Computed values

Calculations on Mg3AgCu2 [P4/mmm] with GGA-PBEsol yield a unit-cell volume of 95.66 Å³, a number of formula units Z of 1 and a volume per atom of 15.94 Å³.
Calculations on Ba2 Se5 Te1 [No. 59] with r²SCAN yield a unit-cell volume of 476.3 Å³, a number of atoms in the cell of 16 and a volume per atom of 29.77 Å³.
Calculations on chalcopyrite CuGaS2 with GGA-PBEsol yield a unit-cell volume of 297.5 Å³ and a number of formula units Z of 4.
With MACE-MPA-0 (machine-learned potential), we obtain for Te4 V2 Zr1 [No. 8] a unit-cell volume of 354.9 Å³ and a number of atoms in the cell of 14.
With r²SCAN+rVV10, we obtain for Ga1 In1 S3 [No. 36] a unit-cell volume of 445.8 Å³, a number of formula units Z of 4 and a volume per atom of 22.29 Å³.
With r²SCAN, we obtain for Co4 Rh3 [No. 166] a unit-cell volume (hexagonal axes) of 260.5 Å³ and a number of formula units Z of 3.
Calculations on Ag2 Au1 In1 [No. 139] with r²SCAN yield a unit-cell volume (Z = 2) of 146.9 Å³.
With MACE-MPA-0 (machine-learned potential), we obtain for Y2TaNO8 [Cm] a unit-cell volume (24 atoms) of 308.5 Å³.
With r²SCAN, we obtain for Au1 Hf1 Mn1 Ti1 [No. 99] a unit-cell volume (4 atoms) of 64.70 Å³.
With HSE03, we obtain for VTiSi [I4/mmm] a unit-cell volume of 170.0 Å³ and a number of atoms in the cell of 12.
Calculations on B4 Cr1 Y1 [No. 55] with r²SCAN yield a unit-cell volume of 236.2 Å³ and a number of formula units Z of 4.
Calculations on Mg3 Ni5 Pt1 [No. 166] with r²SCAN yield a unit-cell volume (hexagonal axes) of 726.8 Å³ and a number of formula units Z of 6.
Calculations on As1 Bi2 Cl1 Se1 [No. 119] with PET-OMat-S (machine-learned potential) yield a unit-cell volume of 284.6 Å³ and a number of atoms in the cell of 10.
Calculations on CaTiB4 [P6/mmm] with SevenNet-0 (machine-learned potential) yield a unit-cell volume of 61.45 Å³ and a number of atoms in the cell of 6.
Calculations on C15 HfNi2 [No. 227] with rSCAN yield a unit-cell volume (Z = 8) of 323.2 Å³ and a volume per atom of 13.47 Å³.
With rVV10, we obtain for Bi2 S2 Te1 [No. 8] a unit-cell volume (Z = 2) of 295.7 Å³ and a volume per atom of 29.57 Å³.
With r²SCAN, we obtain for Ca2 H5 Rh1 [No. 107] a unit-cell volume of 186.2 Å³, a number of formula units Z of 2 and a volume per atom of 11.64 Å³.
Calculations on Al1 N2 Sc1 [No. 166] with r²SCAN yield a unit-cell volume (hexagonal axes, 12 atoms) of 118.2 Å³.
With r²SCAN+rVV10, we obtain for In3 S3 Si4 [No. 164] a unit-cell volume (Z = 2) of 476.8 Å³.
With r²SCAN, we obtain for AuBiW2O8 [I-4] a unit-cell volume (24 atoms) of 326.7 Å³.
With r²SCAN, we obtain for matlockite PbClF a unit-cell volume of 122.5 Å³ and a number of formula units Z of 2.
Calculations on Ti3Cr2Ge3 [P63/mcm] with r²SCAN yield a unit-cell volume of 241.6 Å³ and a number of formula units Z of 2.
Calculations on CoSnF4 [Pna21] with r²SCAN+U+rVV10 yield a unit-cell volume of 320.2 Å³ and a number of atoms in the cell of 24.
With non-SCC DFTB (tight binding), we obtain for keatite (SiO2) [No. 96] a unit-cell volume of 482.9 Å³ and a number of formula units Z of 12.
Calculations on face-centered cubic Pt with GFN1-xTB (tight binding) yield a unit-cell volume of 69.13 Å³, a number of atoms in the cell of 4 and a volume per atom of 17.28 Å³.
With r²SCAN+rVV10, we obtain for BaHgO2 [Pnnm] a unit-cell volume (Z = 2) of 164.2 Å³.
Calculations on Co1 Cu8 [No. 139] with r²SCAN yield a unit-cell volume of 206.6 Å³ and a number of atoms in the cell of 18.
With PBEsol+D3, we obtain for SrMgAl4 [P6/mmm] a unit-cell volume (Z = 1) of 129.5 Å³.
With r²SCAN-L, we obtain for Cu1 Rh2 Zr1 [No. 225] a unit-cell volume of 245.1 Å³, a number of formula units Z of 4 and a volume per atom of 15.32 Å³.
Calculations on CoNi2CuAl4 [Pmmm] with SevenNet-l3i5 (machine-learned potential) yield a unit-cell volume (Z = 1) of 97.85 Å³.
With rMS-RPBEl, we obtain for Al3 As4 In3 P2 [No. 156] a unit-cell volume of 302.6 Å³ and a number of atoms in the cell of 12.
Calculations on LiAg3 [Pm-3m] with r²SCAN yield a unit-cell volume (Z = 1) of 66.42 Å³.